Computed values

| Compound | Symmetry | System | Functional | Electron effective mass [electron masses] |
|---|---|---|---|---|
| C8H2Cl4O4 | C2/m, No. 12 | at 1.5 GPa | rVV10 | 2.15 |